{"compound": "HfTa3V4C8", "space_group": "Pm, monoclinic", "system": "Nb replacing vanadium (site 2 of 4), 1 of 8 replaced", "method": "hybrid DFT (HSE06)", "remark": "doubtful: it includes the strain energy of another functional's geometry", "energy of substitution [eV]": -0.33}